Sr2AuP (strontium gold phosphide) (R-3m) was studied in PBEsol+D3(BJ), where its total energy with respect to the Fm-3m structure equals 123.3 meV/atom.